{"formula": "AsIn₃S₃", "sg": "Cm", "xc": "strained cells' levels (r²SCAN, without spin-orbit coupling)", "electron DP constant [eV]": 3.5}
{"formula": "CaCd₂Se₃", "sg": "Imm2", "xc": "strained cells' levels (r²SCAN, without spin-orbit coupling)", "electron DP constant [eV]": 2.7}